Task: estimate the PBE0 result for Sc3InAlN5 (space group Imm2).
Answer: lowest optical phonon frequency at Γ (imaginary shown as negative) -134.8 1/cm

Q: What does HISS give for V5Pt (space group Cmmm)?
A: The lowest optical phonon frequency at Γ (imaginary shown as negative) is 133.7 1/cm.

Q: What does PET-OMat-S (machine-learned potential) give for Mn4GaAl (space group Cmmm) ((001) biaxial strain, ε = -1.2%)?
A: The lowest optical phonon frequency at Γ (imaginary shown as negative) is 210.4 1/cm.

Task: estimate the HISS result for V2Fe (space group P-3m1) (pressurized to 5 GPa).
Answer: lowest optical phonon frequency at Γ (imaginary shown as negative) 279.5 1/cm

Task: estimate the HISS result for ScIn3GaN5 (space group R3m).
Answer: lowest optical phonon frequency at Γ (imaginary shown as negative) 56.26 1/cm

Task: estimate the DFT (PBEsol) result for chalcopyrite AgInTe2 (+2.25% strain along the [110] axis, no transverse cell relaxation).
Answer: lowest optical phonon frequency at Γ (imaginary shown as negative) 32.72 1/cm

Task: estimate the DFT (PBEsol) result for Cd2Ge2AsP3 (space group C2).
Answer: lowest optical phonon frequency at Γ (imaginary shown as negative) 53.86 1/cm

Task: estimate the EAM (force field) result for Ta2Co9Ni (space group P4/mmm).
Answer: lowest optical phonon frequency at Γ (imaginary shown as negative) 85.75 1/cm

Task: estimate the DFT (PBEsol) result for LiSr4B3N6 (space group Im-3m).
Answer: lowest optical phonon frequency at Γ (imaginary shown as negative) 51.65 1/cm

Q: What does DFT (PBEsol) give for Ta2Nb7 (space group C2/m) (+2% equibiaxial strain in (100), other strain components zero)?
A: The lowest optical phonon frequency at Γ (imaginary shown as negative) is 66.86 1/cm.

Q: What does DFT (PBEsol) give for Ag2MgCl2Br2 (space group Cmmm)?
A: The lowest optical phonon frequency at Γ (imaginary shown as negative) is 41.05 1/cm.

Q: What does PET-MAD-S 1.6 (machine-learned potential) give for BeHgGeTe4 (space group I-4)?
A: The lowest optical phonon frequency at Γ (imaginary shown as negative) is 44.57 1/cm.

Q: What does rev-vdW-DF2 give for Al2TaC3 (space group P-3m1)?
A: The lowest optical phonon frequency at Γ (imaginary shown as negative) is 66.74 1/cm.

Q: What does DFT (r2SCAN) give for MnAu4 (space group I4/m)?
A: The lowest optical phonon frequency at Γ (imaginary shown as negative) is 58.36 1/cm.

Task: estimate the MACE-MPA-0 (machine-learned potential) result for Ga4AlP4As (space group I-4m2).
Answer: lowest optical phonon frequency at Γ (imaginary shown as negative) 68.23 1/cm

Task: estimate the DFT-LDA result for TaRhNi2 (space group P4/mmm).
Answer: lowest optical phonon frequency at Γ (imaginary shown as negative) 129.0 1/cm

Q: What does PET-OMat-S (machine-learned potential) give for YTiB4 (space group P6/mmm)?
A: The lowest optical phonon frequency at Γ (imaginary shown as negative) is 218.5 1/cm.

Q: What does MACE-MPA-0 (machine-learned potential) give for SrNb2O6 (space group Pbcn)?
A: The lowest optical phonon frequency at Γ (imaginary shown as negative) is 55.15 1/cm.

Q: What does DFT (r2SCAN) give for Ti4Pt (space group R-3m) (on the lattice of V4Pt)?
A: The lowest optical phonon frequency at Γ (imaginary shown as negative) is 190.1 1/cm.

Task: estimate the rev-vdW-DF2 result for Li4AuNI2 (space group Immm).
Answer: lowest optical phonon frequency at Γ (imaginary shown as negative) -116.6 1/cm

Task: estimate the DFT (PBEsol) result for ZrIrCuIn (space group F-43m).
Answer: lowest optical phonon frequency at Γ (imaginary shown as negative) 89.40 1/cm

Task: estimate the CHGNet 0.3.0 (machine-learned potential) result for CrB-type TaB.
Answer: lowest optical phonon frequency at Γ (imaginary shown as negative) -223.0 1/cm

Task: estimate the hybrid DFT (HSE06) result for MgCd2Hg2Se5 (space group I-4m2).
Answer: lowest optical phonon frequency at Γ (imaginary shown as negative) 23.34 1/cm

Q: What does DFT (PBEsol) give for TiCoSi (space group P4/nmm) (at 15 GPa)?
A: The lowest optical phonon frequency at Γ (imaginary shown as negative) is 182.3 1/cm.